Computed values

Task: estimate the DFT (r2SCAN) result for Bi5Mn7O18 (space group P-1).
Answer: mass density 7.44 g/cc, energy relative to competing phases 90 meV per atom and E$_{coh}$ 4.53 eV atom⁻¹

Q: What does DFT (r2SCAN) give for the intermetallic Nb$_{2}$V$_{3}$Fe(10$\bar{1}$0) surface (space group P6$_{3}$/mmc, no. 194) (thickness t = 8.6 Å)?
A: The mean distance to the closest neighbouring atom is 2.532 Å, the distance between the top and bottom atomic planes of the slab is 7.187 Å and the shortest interatomic distance is 2.337 Å.

Q: What does r²SCAN+U give for calcium bismuth manganese oxide (CaBi$_{2}$MnO$_{6}$) (space group R3, no. 146)?
A: The C$_{15}$ is -19.7 GPa.

Task: estimate the r²SCAN+rVV10 result for K3FeS3 (space group P21/c).
Answer: C$_{44}$ 9.6 GPa, C$_{55}$ 11.7 GPa, C$_{66}$ 10.0 GPa, C$_{15}$ 5.7 GPa, C$_{25}$ 0.2 GPa and C$_{35}$ 4.1 GPa

Q: What does DFT (r2SCAN) give for NdEr3S6 (space group P21/m)?
A: The energy separation between the two highest valence bands is 0.33 eV.

Task: estimate the DFT (r2SCAN) result for intermetallic SrPdIn (space group P$\bar{6}$2m, no. 189).
Answer: calculated band-gap energy 0.00 eV

Task: estimate the r²SCAN+SOC result for Ag$_{2}$CdSe$_{3}$SiTe (space group Cm, no. 8) (remark: The undoped crystal's own electrons and holes change the coefficient by 10 μV/K or more up to 10¹⁸ per cm³ at 600 K and up to 10¹⁹ at 900 K, and the second set's often at heavier doping and lower temperature too. Those values, of which some even have their sign reversed, hang on the gap, and on giving electrons and holes the same relaxation time. r2SCAN usually makes a gap too narrow. HSE06 gives these bands a gap of 1.20 eV).
Answer: n$_{i}$ at 600 K 3.4e+16 per cm³ and n$_{i}$ at 900 K 6.3e+17 per cm³

Q: What does DD-RSH-CAM give for interstitial Al in Al2MoO6 (space group P42/mnm)?
A: The (3+/2+) triple donor level above the valence band is 2.01 eV and the (3+/2+) triple donor level below the conduction band is 1.04 eV.